Calculated properties

- SrMgAg<sub>2</sub> [R-3m]: r2SCAN bulk modulus 37 GPa
- CdGeIn4O8 [R3m]: r2SCAN bulk modulus 114 GPa